NaBa4Ru3O12 (space group P63mc), at 300 K / DFT-r2SCAN / frequency below which heat is carried in 100 nm grains (50%): 55 cm-1 / frequency below which heat is carried in 100 nm grains (90%): 166 cm-1
Al1 O6 Sc1 Zn3 (space group R3m, #160), at 300 K / DFT-r2SCAN / frequency below which heat is carried in 100 nm grains (50%): 120 cm-1 / frequency below which heat is carried in 100 nm grains (90%): 308 cm-1